Task: estimate the r2SCAN meta-GGA result for CaCs2F4 (I4/mmm, tetragonal).
Answer: volume of the conventional unit cell (Z = 2) 299.7 Å³

Q: What does optB88-vdW give for AlAs2Ga3Sb2 (Pmm2, orthorhombic)?
A: The volume of the conventional unit cell is 213.9 Å³ and the number of atoms in the cell is 8.